Task: estimate the r²SCAN+rVV10 with HSE06 band edges result for ordered Hg0.25Cd0.75Cl2 (#166).
Answer: depth of the n-type pinning level below EC 0.80 eV